DFT results

According to r2SCAN, Li1 O2 Ti1 (I4_1/amd, No. 141) has a lowest principal plasma energy of 1.75 eV, a solar-weighted absorptance of a planar surface of 44 %, a LSPR quality factor −ε′/ε″ (λ = 633 nm) of 0.78, a R(633 nm) of 69 %, a T_vis (daylight, 10 nm thick film) of 77 % and a 633 nm reflectivity contrast between light polarizations of 36 points.
According to r2SCAN, Na1 O6 W2 (P4/m, No. 83) has a lowest principal plasma energy of 2.99 eV, a solar-weighted absorptance of a planar surface of 52 %, a LSPR quality factor −ε′/ε″ (λ = 633 nm) of 0.00, a R(633 nm) of 27 %, a T_vis (daylight, 10 nm thick film) of 96 % and a 633 nm reflectivity contrast between light polarizations of 78 points.
According to r2SCAN, L12 YPd3 (Pm-3m) has a lowest principal plasma energy of 4.73 eV, a solar-weighted absorptance of a planar surface of 51 %, a LSPR quality factor −ε′/ε″ (λ = 633 nm) of 0.00, a R(633 nm) of 43 %, a T_vis (daylight, 10 nm thick film) of 21 % and a 633 nm reflectivity contrast between light polarizations of 0 points.
At the PBEsol level, Li1 Mg1 Pt2 Sb2 (P-4m2, No. 115) (wavelength: 633, thickness: 10) shows a lowest principal plasma energy of 6.17 eV, a bandwidth of hyperbolic dispersion of 0.00 eV and a 633 nm reflectivity contrast between light polarizations of 0 points.
According to r2SCAN, RbAu3 (P-62m) has a lowest principal plasma energy of 2.51 eV, a solar-weighted absorptance of a planar surface of 38 %, a LSPR quality factor −ε′/ε″ (λ = 555 nm) of 1.48, a R(555 nm) of 53 % and a 555 nm reflectivity contrast between light polarizations of 68 points.
According to r2SCAN, H1 Li2 (P-3m1, No. 164) has a lowest principal plasma energy of 3.97 eV, a solar-weighted absorptance of a planar surface of 31 %, a LSPR quality factor −ε′/ε″ (λ = 633 nm) of 6.65, a R(633 nm) of 62 % and a T_vis (daylight, 10 nm thick film) of 96 %.
At the r2SCAN level, KW2O6 (P4/m) (wavelength: 633, thickness: 10) shows a lowest principal plasma energy of 2.41 eV, an intermediate principal plasma energy normalized to the largest of 0.51, an optical transmission window width above the lowest-energy plasmon of 1.42 eV, a R(633 nm) of 25 %, a LSPR quality factor −ε′/ε″ (λ = 633 nm) of 0.00 and a CIELAB lightness of 35.
At the PBEsol level, Au2 Ca1 Sr1 (Fm-3m, No. 225) (wavelength: 633, thickness: 10) shows a lowest principal plasma energy of 6.11 eV, an intermediate principal plasma energy normalized to the largest of 1, a R(633 nm) of 46 %, a LSPR quality factor −ε′/ε″ (λ = 633 nm) of 0.53, a CIELAB lightness of 65 and an a* (CIE 1976 L*a*b*) of 16.
According to r2SCAN, Cu1 Mg2 (Pnma, No. 62) (wavelength: 633, thickness: 10) has a lowest principal plasma energy of 6.86 eV, a R(633 nm) of 81 %, a LSPR quality factor −ε′/ε″ (λ = 633 nm) of 1.52, a CIELAB lightness of 92, an a* (CIE 1976 L*a*b*) of 0.00 and a CIELAB yellow-blue coordinate b* of 1.
According to r2SCAN+rVV10, S1 Si1 Th1 (I4/mmm, No. 139) (wavelength: 633, thickness: 10) has a lowest principal plasma energy of 1.05 eV, a R(633 nm) of 37 %, a LSPR quality factor −ε′/ε″ (λ = 633 nm) of 0.00, a CIELAB lightness of 68, an a* (CIE 1976 L*a*b*) of -1 and a CIELAB yellow-blue coordinate b* of 0.00.
At the PBEsol level, C1 In7 Nb2 (R-3m, No. 166) (wavelength: 633, thickness: 10) shows a lowest principal plasma energy of 3.96 eV, an intermediate principal plasma energy normalized to the largest of 1, a R(633 nm) of 81 %, a LSPR quality factor −ε′/ε″ (λ = 633 nm) of 1.07, a CIELAB lightness of 92 and an a* (CIE 1976 L*a*b*) of 0.00.
At the r2SCAN level, Mg1 Pd2 Sn2 (P-3m1, No. 164) (wavelength: 633, thickness: 10) shows a lowest principal plasma energy of 4.30 eV, a R(633 nm) of 53 %, a LSPR quality factor −ε′/ε″ (λ = 633 nm) of 0.00, a CIELAB lightness of 79, an a* (CIE 1976 L*a*b*) of -2 and a CIELAB yellow-blue coordinate b* of -4.
According to r2SCAN+rVV10, Cl6 Hg4 Ta1 (C2/m, No. 12) has a lowest principal plasma energy of 0.53 eV, a solar-weighted absorptance of a planar surface of 48 %, a LSPR quality factor −ε′/ε″ (λ = 633 nm) of 0.65, a R(633 nm) of 55 %, a T_vis (daylight, 10 nm thick film) of 84 % and a 633 nm reflectivity contrast between light polarizations of 56 points.
According to r2SCAN+rVV10, Ru1 Sb1 Zr1 (F-43m, No. 216) has a lowest principal plasma energy of 4.09 eV, a solar-weighted absorptance of a planar surface of 58 %, a LSPR quality factor −ε′/ε″ (λ = 633 nm) of 0.00, a R(633 nm) of 29 %, a T_vis (daylight, 10 nm thick film) of 51 % and a 633 nm reflectivity contrast between light polarizations of 0 points.
According to r2SCAN, Ag3O4 (P21/c) (wavelength: 555, thickness: 200) has a lowest principal plasma energy of 1.57 eV, an intermediate principal plasma energy normalized to the largest of 0.91, a R(555 nm) of 39 %, a LSPR quality factor −ε′/ε″ (λ = 555 nm) of 0.00, a CIELAB lightness of 69 and an a* (CIE 1976 L*a*b*) of 2.
According to PBEsol, Ga1 Mg1 Pt1 (F-43m, No. 216) (wavelength: 633, thickness: 10) has a lowest principal plasma energy of 7.21 eV, a R(633 nm) of 83 %, a LSPR quality factor −ε′/ε″ (λ = 633 nm) of 2.13, a CIELAB lightness of 89, an a* (CIE 1976 L*a*b*) of 1 and a CIELAB yellow-blue coordinate b* of 13.
At the r2SCAN level, Pb3 S17 Zn17 (P3m1, No. 156) (wavelength: 555, thickness: 200) shows a lowest principal plasma energy of 0.00 eV, an intermediate principal plasma energy normalized to the largest of 1, a R(555 nm) of 21 %, a LSPR quality factor −ε′/ε″ (λ = 555 nm) of 0.00, a CIELAB lightness of 52 and an a* (CIE 1976 L*a*b*) of 0.00.
At the r2SCAN level, K1 Mg2 Na2 Sb4 (P4/nmm, No. 129) shows a lowest principal plasma energy of 0.03 eV, a solar-weighted absorptance of a planar surface of 46 %, a LSPR quality factor −ε′/ε″ (λ = 555 nm) of 0.00, a R(555 nm) of 44 % and a 555 nm reflectivity contrast between light polarizations of 31 points.
According to r2SCAN, Ge1 Li2 Mg1 (Fm-3m, No. 225) has a lowest principal plasma energy of 4.21 eV, a solar-weighted absorptance of a planar surface of 51 %, a LSPR quality factor −ε′/ε″ (λ = 250 nm) of 1.30, a R(250 nm) of 66 % and a T_vis (daylight, 10 nm thick film) of 19 %.
According to r2SCAN, AgAu2 (I4/mmm) (wavelength: 633, thickness: 10) has a lowest principal plasma energy of 7.84 eV, an intermediate principal plasma energy normalized to the largest of 1, a R(633 nm) of 93 %, a LSPR quality factor −ε′/ε″ (λ = 633 nm) of 6.67, a CIELAB lightness of 91 and an a* (CIE 1976 L*a*b*) of 1.
At the PBEsol level, Al1 C2 Sc1 Ta2 (P6_3/mmc, No. 194) (wavelength: 633, thickness: 10) shows a lowest principal plasma energy of 2.48 eV, an intermediate principal plasma energy normalized to the largest of 1, a R(633 nm) of 51 %, a LSPR quality factor −ε′/ε″ (λ = 633 nm) of 0.00, a CIELAB lightness of 76 and an a* (CIE 1976 L*a*b*) of -1.
At the r2SCAN level, Cu2SeS (P-6m2) shows a lowest principal plasma energy of 1.34 eV, a solar-weighted absorptance of a planar surface of 61 %, a LSPR quality factor −ε′/ε″ (λ = 633 nm) of 0.00, a R(633 nm) of 22 % and a T_vis (daylight, 10 nm thick film) of 51 %.
According to r2SCAN+rVV10, Br1 C1 Th1 (C2/m, No. 12) has a lowest principal plasma energy of 0.15 eV, a solar-weighted absorptance of a planar surface of 63 %, a LSPR quality factor −ε′/ε″ (λ = 633 nm) of 0.00, a R(633 nm) of 29 %, a T_vis (daylight, 10 nm thick film) of 58 % and a 633 nm reflectivity contrast between light polarizations of 13 points.
According to r2SCAN, Pt3Ga2Al3Si (I-4m2) has a lowest principal plasma energy of 6.51 eV, a solar-weighted absorptance of a planar surface of 22 %, a LSPR quality factor −ε′/ε″ (λ = 532 nm) of 2.38, a R(532 nm) of 77 %, a T_vis (daylight, 10 nm thick film) of 60 % and a 532 nm reflectivity contrast between light polarizations of 2 points.
At the PBEsol level, MgPd2Sn (Fm-3m) (wavelength: 633, thickness: 10) shows a lowest principal plasma energy of 7.38 eV, an optical transmission window width above the lowest-energy plasmon of 0.00 eV, a R(633 nm) of 54 %, a LSPR quality factor −ε′/ε″ (λ = 633 nm) of 1.06, a CIELAB lightness of 58 and an a* (CIE 1976 L*a*b*) of 32.